Computed values

compound, space group, functional, formation energy per atom [eV atom⁻¹]
hexagonal Ag3Pt2La, "P6/mmm, No. 191", DFT-PBEsol, -0.42